Calculated properties

Formula; Symmetry; Case; Functional; Remark; Result; measured
LaCoNiAs2; P4/nmm; -; r2SCAN+SOC; -; "orbital moment μ_L of Co for spins parallel to the c axis 0.053 Bohr magnetons; orbital moment μ_L of Ni for spins parallel to the c axis 0.000 Bohr magnetons; orbital magnetic moment of cobalt with spins along the a axis 0.051 Bohr magnetons; orbital magnetic moment of nickel with spins along the a axis 0.002 Bohr magnetons"; -
ordered ZrI₁.₅Br₁.₅; #189; -; r2SCAN+rVV10; -; "size of the I NMR quadrupolar coupling C_Q 294 MHz; maximum iodine nuclear quadrupole resonance (NQR) frequency 81.8 MHz; electric field gradient V_zz at Br -9.24 ×10²¹ V/m²; EFG asymmetry parameter η at the Br site 0.79; size of the Br NMR quadrupolar coupling C_Q 69.0 MHz; maximum bromine nuclear quadrupole resonance (NQR) frequency 37.9 MHz"; -
Y3Fe5O12; Ia-3d; -; DFT-HSE06; -; theoretical electronic band gap 3.2 eV; band gap 3.0 eV
CaSi₂Al₂; #129; -; DFT-PBEsol; -; mean density of states in a window of roughly ±0.2 eV centred on E_F 0.393 states/eV per atom; -
Er₂Mg₃Ru; #123; -; DFT-r2SCAN; -; phonon energy at which the cumulative resistivity at 77 K reaches 50% of its total 13 meV; -
Co3Ni2Pt4; C2/m; -; DFT-r2SCAN; -; m(Ni) 0.91 Bohr magnetons; -
ordered In₀.₅Ga₀.₅Se; -; freestanding sheet, two monolayers in the same orientation, selenium above gallium; rev-vdW-DF2; -; bilayer E_bind per unit area 0.243 J/m^2; -
InTa(PO₄)₂(SO₄); #9; -; DFT-r2SCAN; -; "minimum S–O interatomic distance 1.45 Å; minimum P–O interatomic distance 1.49 Å; minimum Ta–O interatomic distance 1.90 Å; minimum In–O interatomic distance 2.08 Å"; -
ordered ZrSe₀.₅S₁.₅; #12; V_S center, Wyckoff position 4i (0.37, 0, 0.05); DFT-HSE06; further charges may be stable; "(2+/+) thermodynamic transition level above the valence band edge 1.29 eV; (2+/+) thermodynamic transition level below the conduction band edge 0.05 eV; (+/0) thermodynamic transition level above the valence band edge 1.33 eV; (+/0) thermodynamic transition level below the conduction band edge 0.01 eV"; -
Rb₈AuMo₈Sb₇O₄₈; #5; -; DFT-r2SCAN; -; formation energy from the elements -1.9 eV per atom; -
P63/mmc Cr2AlC(0001) on I4/mmm Ba4Sb2O(101); -; -; r2SCAN+rVV10; -; "minimum interfacial distance 2.70 Å; dipole-induced potential shift at the interface 2.96 eV"; -
CaRhGe₂; #63; -; DFT-r2SCAN; -; "L* 70; CIELAB a* (+ red, − green) 3; CIELAB b* 1; colour coordinate C* (CIELAB) 3"; -
CsLaZnTe₃; #63; -; r2SCAN+rVV10 and r2SCAN; -; "α_h 2.06; polaronic binding energy of a hole 35 meV; polaron effective mass m_p* (holes) 0.99 mₑ; mean longitudinal optical phonon energy 17 meV"; -
LiV₂O₄; #227; -; SCAN; -; theoretical electronic band gap 0.0 eV; -
ordered In₀.₅GaAl₀.₅O₃; #148; -; DFT-HSE06; -; lowest Γ-point phonon frequency excluding acoustic modes (imaginary reported as negative) 116.9 cm^-1; -
ordered Ba₀.₅Sr₀.₅ZrO₃; #44; -; rSCAN; -; theoretical direct band gap 4.083 eV; -
Sc₃Mn₃Al₇Si₅; #194; -; DFT-r2SCAN; -; "plasma energy 1.37 eV; root mean square (RMS) electron velocity on the Fermi surface 3.07 ×10⁵ m/s; bulk resistivity × electron mean free path 87.3 ×10⁻¹⁶ Ω m²; plasma frequency along the direction where it is lowest 1.25 eV; maximum Drude plasma frequency 1.42 eV; ρλ product along the best axis 85.2 ×10⁻¹⁶ Ω m²"; -
AgTlAt₂; #140; -; r2SCAN+rVV10; -; "distance to the convex hull 6 meV per atom; density ρ 8.70 g/cm3; ΔH_f (incl. SOC) -0.254 eV per atom"; -
V₂SiO₇; #205; -; DFT-r2SCAN; -; "minimum V–O interatomic distance 1.68 Å; minimum Si–O interatomic distance 1.76 Å"; -
Fm-3m ErAs(100) on Fm-3m Cu(100); -; -; r2SCAN+rVV10; -; "work of separation W_sep 1.94 J/m^2; minimum interfacial distance 2.53 Å; contact potential -0.547 eV"; -
cryolite-type Na₃YCl₆; -; -; DFT-HSE06; -; "electronic dielectric constant 2.64; refraction index 1.63; double refraction 0.008; below-gap reflectance 0.057; α_el 20.5 Å³ per formula unit"; -
CaCuSn₂; #63; -; DFT-r2SCAN; -; "unscreened Drude plasma frequency ħω_p 4.65 eV; lowest principal unscreened plasma frequency 4.25 eV; energy of the lowest-lying plasmon 12.87 eV; total solar absorptance of an opaque surface 41 %; visible transmittance T_vis at a film thickness of 10 nm 23 %; spectral width of the indefinite-permittivity range 0.00 eV"; -
2H-ScCuO₂; #194; [1-100] axis strained uniaxially by -2%; DFT-r2SCAN; -; "lowest Γ-point phonon frequency excluding acoustic modes (imaginary reported as negative) 52.45 cm^-1; direction-averaged optical dielectric constant 5.533; n_∞ (orientational average) 2.352"; -
La₄In; #87; -; DFT-r2SCAN; -; "interband ε_2 at 0.5 eV 85; interband ε_2 at 0.75 eV 69; interband ε_2 at 1 eV 55; interband ε_2 at 1.25 eV 45; interband ε_2 at 1.5 eV 39; interband ε_2 at 2 eV 24"; -
MgPtCl6; C2/m; -; r2SCAN+rVV10; -; formation energy from the elements -1.2 eV per atom; -
ordered Cd₀.₅Hg₀.₅Se₀.₅Te₀.₅; #1; -; LC-ωPBE; -; "theoretical maximum gap around the Fermi energy 5.080 eV; theoretical HOMO-LUMO gap 5.080 eV"; -
Na₃FeAs₂; #72; -; DFT-r2SCAN; -; "highest magnetic moment on any atom 3.25 Bohr magnetons; saturation magnetization 0.00 T; FM stabilisation energy against the most favourable competing order -337 meV per magnetic atom"; -
CaMg₂N₂ (0001) (P-3m1) on Cu₂HgSiTe₄ (001) (I-42m); -; -; r2SCAN+rVV10; -; "work of separation W_sep 0.81 J/m^2; minimum interfacial distance 1.94 Å; dipole-induced potential shift at the interface -1.16 eV"; -
Zr2NbGa; P4/mmm; -; DFT-r2SCAN; -; "4p orbital population per Ga atom (occupied states) 2.3; occupied Ga 4p band centre relative to E_F -2.16 eV"; -
LiNb₆Cl₁₉; #51; Br_Cl center, 2f site at (0.25, 0.5, 0.58), at the chemical potential limit giving the lowest defect formation energy; r2SCAN+rVV10 with HSE06 band edges; -; formation energy E_f of the defect with charge 0 for a Fermi level at the top of the valence band 0.11 eV; -
C₉H₇NO₄; #4; -; r2SCAN+rVV10; -; "conduction-band effective mass along b 16 mₑ; a-axis electron effective mass 22 mₑ"; -
BaAg₂AlF₈; #2; -; DFT-HSE06; -; theoretical direct band gap 0.94 eV; -